Within r2SCAN+rVV10, C16H24CoN6O12 in P-1, #2 is found to have an other spins edge below the valence band top of 0.37 eV and an other spins edge above the conduction band bottom of 0.00 eV.
Sr3Pt3Ga8 in C2/m was studied in r2SCAN meta-GGA, where its mean Bader charge (Sr) equals 1.33 e, its mean Bader charge (Pt) equals -1.40 e and its mean Bader charge (Ga) equals 0.03 e.